{"formula": "Na3Ca2TaSe6", "sg": "No. 12", "xc": "r²SCAN+rVV10", "quadrupole coupling size (Ta) [MHz]": 391, "highest NQR line (Ta) [MHz]": 82.3}
{"formula": "MnTiMoO6", "sg": "P42nm", "xc": "r²SCAN+U", "quadrupole coupling size (Ti) [MHz]": 27.5, "highest NQR line (Ti) [MHz]": 5.65, "field gradient Vzz (Mo) [×10²¹ V/m²]": 3.28, "field gradient's asymmetry (Mo)": 0.73, "quadrupole coupling size (Mo) [MHz]": 1.74, "highest NQR line (Mo) [MHz]": 0.482}